Formula; Space group; Method; Result
hexagonal LaAuSb; P63/mmc; r2SCAN+rVV10; mass-specific heat capacity at 300 K 0.164 kJ/(kg K)
In6WO12; R-3; r2SCAN; "rms atomic displacement of indium per Cartesian direction at 0 K 0.034 angstrom; rms atomic displacement of tungsten per Cartesian direction at 0 K 0.027 angstrom; rms atomic displacement of oxygen per Cartesian direction at 0 K 0.056 angstrom"
tetragonal YTaFe2Ru2Sn2; P-4m2; r2SCAN; total magnetic moment per atom 0.00 μ_B/atom
cubic ThRh3(100)/cubic ScPtSb(100); -; r2SCAN+rVV10; "shortest film–substrate distance 2.54 angstrom; potential step due to the interface dipole 0.76 eV"